Q: What does r²SCAN+U give for triclinic Y4CoCr3O12 (P-1, No. 2)?
A: The other spins edge below the valence band top is 0.05 eV and the other spins edge above the conduction band bottom is 0.17 eV.

Q: What does r2SCAN give for orthorhombic Ag5S (Cmmm, No. 65)?
A: The volume is 17.4 Å³/atom.